Calculated properties

TiV3O8 (P2/m) by revTPSS (remark: another spin order may be lower) => total spin moment 3.0 μB per formula unit
BaGdSi4 (Immm) by DFT (PBEsol) (remark: another spin order may be lower) => net moment 6.87 μB/formula unit
LaIn3I6 (P21/c) by r2SCAN+rVV10 => total spin moment 0.00 μB/formula unit
KGaV2O7 (P21/c) by r2SCAN+U => total magnetic moment per formula unit 0.00 μB
BiVO4 (bismuth orthovanadate) (P213) by DFT (r2SCAN) => total magnetic moment per formula unit 0.00 Bohr magnetons
cubic lanthanum orthoferrite (Pm-3m) by DFT (r2SCAN) (remark: another spin order may be lower) => magnetic moment 4.26 μB per formula unit
Y3MnAl3Si2 (P-62m) by DFT (PBEsol) (remark: not the ground state) => net moment 1.83 μB/formula unit
CoIr3Ni2Si3 (P3m1) by DFT (PBEsol) (remark: another spin order may be lower) => magnetic moment 1.16 μB/formula unit
L12 Fe3Ga by DFT (r2SCAN) => magnetic moment 7.27 μB per formula unit
Tl2CdSnTe4 (I-42m) by DFT (r2SCAN) => net moment per formula unit 0.00 μB
CaCoCr3O8 (R-3m) by PBE+U (remark: another spin order may be lower) => magnetic moment 6.99 μB per formula unit
Sc2VCo3 (R-3m) by DFT (r2SCAN) => magnetic moment 0.00 μB per formula unit
TiMnIrCu (P42/mmc) by DFT (PBEsol) (remark: another spin order may be lower) => total spin moment 2.57 μB per formula unit
Sr2Ge2Se5 (P21/c) by DFT (r2SCAN) => net moment per formula unit 0.00 μB
monoclinic bismuth manganite (C2/c) by DFT (PBEsol) => magnetic moment per formula unit 4.0 μB
OsSb2 (osmium diantimonide) (I4/mcm) by DFT (r2SCAN) => magnetic moment 0.00 μB per formula unit
Ba2Ag2Te3 (C2/m) by DFT (r2SCAN) => total spin moment per formula unit 0.00 μB
BaCu3Al2 (Cmcm) by DFT (r2SCAN) => magnetic moment 0.00 μB per formula unit
MgNiN (P4/mmm) by DFT (PBEsol) (remark: doubtful) => magnetic moment 0.35 μB/formula unit
Fe4CoAl5 (P4/mmm) by DFT (r2SCAN) (remark: other calculations of this phase find no net moment) => magnetic moment per formula unit 3.02 μB
Ta2Te3 (C2/m) by optB86b-vdW => total magnetic moment per formula unit 0.00 Bohr magnetons
Ti2TaAlC2 (P63/mmc) by r2SCAN+rVV10 => net magnetic moment 0.00 μB per formula unit
Fe3Co4Ge (P4/mmm) by TM => total spin moment per formula unit 14.67 μB
BaIr2B2 (I4/mmm) by DFT (PBE) => magnetic moment per formula unit 0.00 μB
SnTaTe2 (P-6m2) by r2SCAN+rVV10 => M_tot 0.00 μB per formula unit
NbO2F (niobium dioxyfluoride) (Pma2) by DFT (r2SCAN) => magnetic moment 0.00 μB per formula unit
Zn2MnI6 (P-31m) by hybrid DFT (HSE06) (remark: another spin order may be lower) => net moment per formula unit 5.00 μB
AgSbP2Se6 (P-31c) by DFT (r2SCAN) => magnetic moment per formula unit 0.00 μB
Ba8La4Cu3O6N6 (Immm) by DFT (r2SCAN) => M_tot 0.00 μB per formula unit
PbSi23 (P3m1) by DFT (r2SCAN) => net moment 0.00 μB/formula unit
Ti3Bi2 (R-3m) by DFT (r2SCAN) => total spin moment 0.00 μB/formula unit
Zr3MnO8 (Fmm2) by PBE+U => magnetic moment 0.00 μB per formula unit